DFT results

the RPA on two polymorphs (on r2SCAN's orbitals) predicts that YNi2Si2 (I4/mmm, No. 139) has a random-phase approximation (RPA) energy referenced to the alternative crystal structure of -15 meV per atom.